DFT results

r2SCAN+U predicts that Cu2 F7 Tl3 (No. 139) has a Cu-projected spin moment magnitude from a calculation with spin-orbit coupling of 0.79 Bohr magnetons.
r2SCAN+rVV10 gives Cm₂SiCl₂ (No. 164) a Cm spin moment magnitude (with SOC) of 6.59 Bohr magnetons.